Computed values

Task: estimate the hybrid DFT (HSE06) result for SrCa3Pt2Cu2Al8 (space group Cm).
Answer: conventional cell volume (32 atoms) 647.8 Å³